Calculated properties

r2SCAN run on K₃PdF₆ in #14 finished: electron density of states mass = 7.7 m_e, effective density of conduction states at 300 K = 5.4e+20 per cm³, distance to the next conduction band of its spin = 0.00 eV, distance to the conduction bottom of the other spin = 0.54 eV, hole mass = 13 m_e, hole density of states mass = 12 m_e
r2SCAN run on AgAsO3 in C2/m finished: electron density of states mass = 0.29 m_e, effective density of conduction states at 300 K = 4e+18 per cm³, distance to the next conduction band = 3.63 eV, hole mass = 1.2 m_e, hole density of states mass = 3.5 m_e, effective density of valence states at 300 K = 1.6e+20 per cm³
r2SCAN+rVV10 run on YHBrCl in #160 finished: electron density of states mass = 5.8 m_e, effective density of conduction states at 300 K = 3.5e+20 per cm³, distance to the next conduction band = 0.00 eV, hole mass = 1.6 m_e, hole density of states mass = 2.5 m_e, effective density of valence states at 300 K = 9.9e+19 per cm³
r2SCAN+rVV10 run on C₁₆H₁₇BrN₂O₄ in #2 finished: electron density of states mass = 8.1 m_e, effective density of conduction states at 300 K = 5.7e+20 per cm³, distance to the next conduction band = 0.00 eV, hole mass = 7.6 m_e, hole density of states mass = 7.6 m_e, effective density of valence states at 300 K = 5.3e+20 per cm³
r2SCAN run on RaAlH₅ in #33 finished: electron density of states mass = 1.6 m_e, effective density of conduction states at 300 K = 4.9e+19 per cm³, distance to the next conduction band = 0.00 eV, hole mass = 0.82 m_e, hole density of states mass = 1.3 m_e, effective density of valence states at 300 K = 3.8e+19 per cm³
r2SCAN+U run on CaFeP₂O₇ in #2 finished: electron density of states mass = 5.6 m_e, effective density of conduction states at 300 K = 3.3e+20 per cm³, distance to the next conduction band of its spin = 0.00 eV, hole density of states mass = 37 m_e, effective density of valence states at 300 K = 5.6e+21 per cm³, distance to the next valence band of its spin = 0.00 eV
r2SCAN+rVV10 run on Rb₃KAg₂Sb₂ in #6 finished: electron density of states mass = 0.51 m_e, effective density of conduction states at 300 K = 9e+18 per cm³, distance to the next conduction band = 0.24 eV, hole mass = 3.1 m_e, hole density of states mass = 4.9 m_e, effective density of valence states at 300 K = 2.7e+20 per cm³
r2SCAN run on Tl₂TcClF₅ in #107 finished: electron density of states mass = 32 m_e, effective density of conduction states at 300 K = 4.6e+21 per cm³, distance to the next conduction band of its spin = 0.00 eV, hole mass = 8.9 m_e, hole density of states mass = 16 m_e, effective density of valence states at 300 K = 1.6e+21 per cm³
r2SCAN+rVV10 run on C₂₀H₁₇NO₂ in #1 finished: electron density of states mass = 5.7 m_e, effective density of conduction states at 300 K = 3.4e+20 per cm³, distance to the next conduction band = 0.04 eV, hole mass = 7.6 m_e, hole density of states mass = 6.4 m_e, effective density of valence states at 300 K = 4e+20 per cm³
r2SCAN+U run on PdCrF₆ in #2 finished: electron density of states mass = 27 m_e, effective density of conduction states at 300 K = 3.4e+21 per cm³, distance to the next conduction band of its spin = 0.33 eV, hole mass = 4.2 m_e, hole density of states mass = 6.3 m_e, effective density of valence states at 300 K = 4e+20 per cm³
r2SCAN+rVV10 run on AgInI₄ in #82 finished: electron density of states mass = 0.47 m_e, effective density of conduction states at 300 K = 8e+18 per cm³, distance to the next conduction band = 1.80 eV, hole mass = 1.3 m_e, hole density of states mass = 2.5 m_e, effective density of valence states at 300 K = 1e+20 per cm³
r2SCAN+U run on Li₆FeCl₈ in #139 finished: electron density of states mass = 19 m_e, effective density of conduction states at 300 K = 2e+21 per cm³, distance to the next conduction band of its spin = 0.17 eV, hole density of states mass = 17 m_e, effective density of valence states at 300 K = 1.8e+21 per cm³, distance to the next valence band of its spin = 0.49 eV
r2SCAN+rVV10 run on KPtPaSe₃ in #63 finished: electron density of states mass = 16 m_e, effective density of conduction states at 300 K = 1.6e+21 per cm³, distance to the next conduction band = 0.00 eV, hole mass = 1.4 m_e, hole density of states mass = 3.1 m_e, effective density of valence states at 300 K = 1.4e+20 per cm³
r2SCAN run on Mg₃ZnO₄ in #123 finished: electron density of states mass = 0.35 m_e, effective density of conduction states at 300 K = 5.2e+18 per cm³, distance to the next conduction band = 3.22 eV, hole mass = 0.87 m_e, hole density of states mass = 3.4 m_e, effective density of valence states at 300 K = 1.6e+20 per cm³
r2SCAN+rVV10 run on Cs₂Cu₂ThTe₄ in #12 finished: electron density of states mass = 0.77 m_e, effective density of conduction states at 300 K = 1.7e+19 per cm³, distance to the next conduction band = 0.97 eV, hole mass = 0.74 m_e, hole density of states mass = 2.0 m_e, effective density of valence states at 300 K = 7.1e+19 per cm³
r2SCAN+rVV10 run on Tl2BaPaCl8 in Pmmm finished: electron density of states mass = 14 m_e, effective density of conduction states at 300 K = 1.4e+21 per cm³, distance to the next conduction band of its spin = 0.06 eV, hole mass = 48 m_e, hole density of states mass = 16 m_e, effective density of valence states at 300 K = 1.6e+21 per cm³
r2SCAN run on InSbF₆ in #12 finished: electron density of states mass = 0.84 m_e, effective density of conduction states at 300 K = 1.9e+19 per cm³, distance to the next conduction band = 2.18 eV, hole mass = 1.4 m_e, hole density of states mass = 4.5 m_e, effective density of valence states at 300 K = 2.4e+20 per cm³
r2SCAN+rVV10 run on Sr3Ga2Sb4 in C2/c finished: electron density of states mass = 0.62 m_e, effective density of conduction states at 300 K = 1.2e+19 per cm³, distance to the next conduction band = 0.14 eV, hole mass = 0.26 m_e, hole density of states mass = 0.28 m_e, effective density of valence states at 300 K = 3.8e+18 per cm³
r2SCAN+rVV10 run on Fr2NiPo2 in Immm finished: electron density of states mass = 1.9 m_e, effective density of conduction states at 300 K = 6.7e+19 per cm³, distance to the next conduction band = 1.85 eV, hole mass = 1.5 m_e, hole density of states mass = 1.7 m_e, effective density of valence states at 300 K = 5.7e+19 per cm³
r2SCAN+rVV10 run on K₂CdUS₄ in #10 finished: electron density of states mass = 3.4 m_e, effective density of conduction states at 300 K = 1.6e+20 per cm³, distance to the next conduction band of its spin = 0.11 eV, distance to the conduction bottom of the other spin = 0.81 eV, hole mass = 2.1 m_e, hole density of states mass = 4.1 m_e
r2SCAN run on Nd₂Si₂O₇ in #14 finished: electron density of states mass = 2.9 m_e, effective density of conduction states at 300 K = 1.2e+20 per cm³, distance to the next conduction band = 0.00 eV, hole mass = 3.7 m_e, hole density of states mass = 3.9 m_e, effective density of valence states at 300 K = 1.9e+20 per cm³
r2SCAN run on PbYCuS3 in Pnma finished: electron density of states mass = 5.2 m_e, effective density of conduction states at 300 K = 3e+20 per cm³, distance to the next conduction band = 0.00 eV, hole mass = 1.9 m_e, hole density of states mass = 2.5 m_e, effective density of valence states at 300 K = 1e+20 per cm³
r2SCAN+U run on CeTiF7 in P21 finished: electron density of states mass = 10 m_e, effective density of conduction states at 300 K = 8.5e+20 per cm³, distance to the next conduction band of its spin = 0.00 eV, distance to the conduction bottom of the other spin = 0.03 eV, hole density of states mass = 29 m_e, effective density of valence states at 300 K = 4e+21 per cm³
r2SCAN+rVV10 run on K₂AsH in #63 finished: electron density of states mass = 0.30 m_e, effective density of conduction states at 300 K = 4.2e+18 per cm³, distance to the next conduction band = 0.56 eV, hole mass = 3.5 m_e, hole density of states mass = 6.2 m_e, effective density of valence states at 300 K = 3.9e+20 per cm³
r2SCAN+U+rVV10 run on NaCaVCl₆ in #163 finished: electron density of states mass = 3.8 m_e, effective density of conduction states at 300 K = 1.9e+20 per cm³, distance to the next conduction band of its spin = 0.00 eV, distance to the conduction bottom of the other spin = 1.24 eV, hole mass = 8.9 m_e, hole density of states mass = 8.8 m_e
r2SCAN+rVV10 run on Ba₂ScAlTe₅ in #36 finished: electron density of states mass = 0.68 m_e, effective density of conduction states at 300 K = 1.4e+19 per cm³, distance to the next conduction band = 0.17 eV, hole mass = 0.88 m_e, hole density of states mass = 1.1 m_e, effective density of valence states at 300 K = 2.9e+19 per cm³
r2SCAN run on ReP₂O₇ in #4 finished: electron density of states mass = 4.6 m_e, effective density of conduction states at 300 K = 2.5e+20 per cm³, distance to the next conduction band of its spin = 0.03 eV, hole mass = 8.7 m_e, hole density of states mass = 7.8 m_e, effective density of valence states at 300 K = 5.5e+20 per cm³
r2SCAN+rVV10 run on Cs8Bi2Te in Immm finished: electron density of states mass = 0.25 m_e, effective density of conduction states at 300 K = 3.1e+18 per cm³, distance to the next conduction band = 0.77 eV, hole mass = 1.5 m_e, hole density of states mass = 2.1 m_e, effective density of valence states at 300 K = 7.9e+19 per cm³
r2SCAN+rVV10 run on C₁₀H₁₀O₆ in #15 finished: electron density of states mass = 11 m_e, effective density of conduction states at 300 K = 9.4e+20 per cm³, distance to the next conduction band = 0.10 eV, hole mass = 3.3 m_e, hole density of states mass = 3.2 m_e, effective density of valence states at 300 K = 1.4e+20 per cm³
r2SCAN+rVV10 run on Ra₄CaS₅ in #166 finished: electron density of states mass = 1.1 m_e, effective density of conduction states at 300 K = 2.9e+19 per cm³, distance to the next conduction band = 0.36 eV, hole mass = 2.7 m_e, hole density of states mass = 3.1 m_e, effective density of valence states at 300 K = 1.4e+20 per cm³
r2SCAN+U run on Tl₃Zn₂CrF₉ in #12 finished: electron density of states mass = 1.2 m_e, effective density of conduction states at 300 K = 3.2e+19 per cm³, distance to the next conduction band of its spin = 0.87 eV, distance to the conduction bottom of the other spin = 0.15 eV, hole mass = 5.5 m_e, hole density of states mass = 3.8 m_e
r2SCAN+rVV10 run on RbAgCaCl4 in P21/m finished: electron density of states mass = 0.48 m_e, effective density of conduction states at 300 K = 8.4e+18 per cm³, distance to the next conduction band = 1.43 eV, hole mass = 3.1 m_e, hole density of states mass = 6.9 m_e, effective density of valence states at 300 K = 4.6e+20 per cm³